With r2SCAN+U, we obtain for KCrF3 in #12 a net magnetization of 0.00 Bohr magnetons per atom. With vdW-DF-cx, we obtain for In5N2As2Sb in #160 an atomic volume of 24.5 Å³ per atom.